Simulation summary

Calculations on Na2CuNbS4 in P-42m with r²SCAN+rVV10 yield a volume of the unit cell (8 atoms) of 255.2 Å³ and a volume per atom of 31.90 Å³.
With PBE, we obtain for Nb5C3Te4 in P-3m1 a volume of the unit cell (Z = 1) of 242.0 Å³ and a volume per atom of 20.17 Å³.
Calculations on Y6FeO12 in R-3 with PBEsol yield a volume of the unit cell (hexagonal axes, Z = 3) of 732.0 Å³.
Calculations on InGe3N3 in P-3 with r²SCAN yield a volume of the unit cell of 889.8 Å³ and a number of atoms in the cell of 56.
Calculations on Ag2NiAl3 in P4/mmm with mBEEF yield a volume of the unit cell of 86.26 Å³ and a number of atoms in the cell of 6.
Calculations on wurtzite CuI in P63mc with PBEsol yield a volume of the unit cell (Z = 2) of 105.0 Å³.
Calculations on CuCdSn2Sb4 in I-4 with HSE06 yield a volume of the unit cell (Z = 2) of 514.5 Å³ and a volume per atom of 32.16 Å³.
With PBEsol, we obtain for Sn6SiGe3 in Imm2 a volume of the unit cell of 589.1 Å³ and a number of formula units Z of 2.